First-principles data

r2SCAN+rVV10 gives the (100) surface of Mg2Zn3SeS4 (space group I-4m2) a surface energy γ of 0.7 J m-2.
DFT (LDA) gives the (10-11) facet of PdCo (space group R-3m) (film 9.1 angstroms in thickness) (remark: doubtful: it includes the strain energy of another functional's geometry) a surface energy γ of 2.3 J m-2.
DFT-r2SCAN gives the (201) facet of Al2W3GeSi3 (space group C2) a surface energy γ of 2.1 J m-2.
DFT-PBEsol predicts that the (10-10) facet of Ti3N (space group R-3c) (film 5.9 angstroms in thickness) has a surface energy γ of 2.6 J m-2.
DFT-r2SCAN gives the (210) facet of LiSbF4 (lithium tetrafluoroantimonate) (space group P213) (terminated by F (out of SbF2), with Sb, F, SbF (out of SbF2) and Li beneath) a surface energy γ of 0.3 J m-2.
r2SCAN+rVV10 predicts that the (10-1) facet of ordered BiBr2.5Cl0.5 (space group Pm) has a surface energy γ of 0.2 J m-2.
DFT-PBEsol gives the (11-20) facet of Cu2RhBa (space group R-3m) (film 8.5 angstroms in thickness) a surface energy γ of 1.2 J m-2.
DFT-r2SCAN predicts that the (101) surface of Sr2PdO3 (space group Immm) (ending in Sr over O) has a surface energy γ of 1.1 J m-2.